Computed values

orthorhombic SRO was studied in GGA-PBE, where its magnetic moment equals 1.95 μB/formula unit.

tetragonal EuRhSi3 (space group I4mm, tetragonal) was studied in r²SCAN (remark: other calculations of this phase find no net moment), where its magnetic moment equals 6.69 μB/formula unit.

orthorhombic RhNiCu2 (space group Pmm2, orthorhombic) was studied in BLYP (remark: another spin order may be lower), where its magnetic moment equals 1.23 μB/formula unit.

Within r²SCAN+rVV10, orthorhombic SrIr2O5 (space group Pbcm, orthorhombic) (remark: the magnetic order is undecided) is found to have a magnetic moment of 1.18 μB/formula unit.

rhombohedral GaAlO3 (space group R3c, rhombohedral) was studied in HSE, where its magnetic moment equals 0.00 μB/formula unit.

Within r²SCAN, monoclinic La3CoGe3 (space group C2/m, monoclinic) is found to have a magnetic moment of 0.00 μB/formula unit.

Within rev-vdW-DF2, triclinic AuGaCl4 (space group P-1, triclinic) is found to have a magnetic moment of 0.00 μB/formula unit.

tetragonal BaCuF4 (space group I4/mcm, tetragonal) was studied in r²SCAN, where its magnetic moment equals 0.00 μB/formula unit.

Within r²SCAN, NiPt6Ge (space group Fmmm) is found to have a magnetic moment of 1.51 μB/formula unit.

Within optB86b-vdW, orthorhombic Hf3HSe2 (space group Imm2, orthorhombic) is found to have a magnetic moment of 0.00 μB/formula unit.

orthorhombic HfGa (space group Cmcm, orthorhombic) was studied in r²SCAN, where its magnetic moment equals 0.00 μB/formula unit.

orthorhombic Y6Ag2Al (space group Immm, orthorhombic) was studied in r²SCAN, where its magnetic moment equals 0.38 μB/formula unit.

rhombohedral Sr8NbRuO12 (space group R-3, rhombohedral) was studied in GGA-PBEsol (remark: another spin order may be lower), where its magnetic moment equals 1.00 μB/formula unit.

Pb2ZnWO6 (space group Imm2) was studied in r²SCANh, where its magnetic moment equals 0.00 μB/formula unit.

Within GGA-PBEsol, monoclinic ScTi3Sn7SbO16 (space group C2/m, monoclinic) is found to have a magnetic moment of 0.00 μB/formula unit.

Within HSE, rhombohedral Ba2PbWO6 (space group R-3, rhombohedral) is found to have a magnetic moment of 0.00 μB/formula unit.